Simulation summary

Compound, Symmetry, Functional, Result
antiperovskite Mn3IrN, Pm-3m, r2SCAN meta-GGA, Mn 3d partial density of states at the Fermi level per eV per Mn atom 0.30; Ir 5d partial density of states at the Fermi level per eV per Ir atom 0.34; N 2p partial density of states at the Fermi level per eV per N atom 0.073
Sc3Au4Zn2In2, P-3m1, r2SCAN meta-GGA, Sc 3d partial density of states at the Fermi level per eV per Sc atom 0.92; Au 5d partial density of states at the Fermi level per eV per Au atom 0.073; Zn 3d partial density of states at the Fermi level per eV per Zn atom 0.009; In 5s partial density of states at the Fermi level per eV per In atom 0.042; In 5p partial density of states at the Fermi level per eV per In atom 0.52
monoclinic Ca₈Ga₂Si, C2/m, r2SCAN meta-GGA, Ca 3d partial density of states at the Fermi level per eV per Ca atom 0.34; Ga 4s partial density of states at the Fermi level per eV per Ga atom 0.018; Ga 4p partial density of states at the Fermi level per eV per Ga atom 0.17; Si 3p partial density of states at the Fermi level per eV per Si atom 0.15
monoclinic Y₄FeSb, C2/c, r2SCAN meta-GGA, Y 4d partial density of states at the Fermi level per eV per Y atom 0.52; Fe 3d partial density of states at the Fermi level per eV per Fe atom 0.42; Sb 5s partial density of states at the Fermi level per eV per Sb atom 0.012; Sb 5p partial density of states at the Fermi level per eV per Sb atom 0.080